Simulation summary

| Crystal | Space group | Functional | Result |
|---|---|---|---|
| rock-salt cadmium(II) selenide | - | r2SCAN | conventional cell volume 183.7 Å³; number of atoms in the cell 8 |
| cinnabar-type cadmium(II) telluride | - | r2SCAN | conventional cell volume (Z = 3) 188.7 Å³; volume per atom 31.44 Å³ |
| PdSiSe | P213 | r2SCAN | conventional cell volume (12 atoms) 214.0 Å³; volume per atom 17.83 Å³ |
| AuAg2Sn | P-6m2 | PET-OMat-S (machine-learned potential) | conventional cell volume 79.87 Å³; number of formula units Z 1 |
| Ge4SeSTe2 | I-4 | r2SCAN | conventional cell volume 426.9 Å³; number of formula units Z 2 |
| GaCd2NaS4 | I-42m | PET-MAD-S 1.6 (machine-learned potential) | conventional cell volume (Z = 2) 386.4 Å³ |
| niobium tin carbide MAX phase | - | OFR2 | conventional cell volume (8 atoms) 126.1 Å³ |
| SnZn3Pd3Ge | Pm | PBEsol | conventional cell volume (8 atoms) 122.1 Å³; volume per atom 15.27 Å³ |
| NbY2KO6 | Pnnm | r2SCAN | conventional cell volume 290.4 Å³; number of formula units Z 2 |
| Sr2RbCsI6 | P4/mmm | SevenNet-l3i5 (machine-learned potential) | conventional cell volume 537.5 Å³; number of formula units Z 1 |
| Li10Ge5IrO18 | C2 | r2SCAN | conventional cell volume 613.4 Å³; number of atoms in the cell 68; volume per atom 9.020 Å³ |
| Nb2PtNi3 | Pmm2 | r2SCAN | conventional cell volume (Z = 1) 81.98 Å³ |
| AgPdYMg | F-43m | PET-OMAD-S (machine-learned potential) | conventional cell volume 310.7 Å³; number of formula units Z 4 |
| Ni4As3P2 | P-6m2 | r2SCAN | conventional cell volume (9 atoms) 129.1 Å³; volume per atom 14.34 Å³ |
| BaCaPb | P4/nmm | N12 | conventional cell volume (6 atoms) 237.8 Å³ |
| CuCo6La12 | Im-3 | r2SCAN | conventional cell volume 1032 Å³; number of atoms in the cell 38 |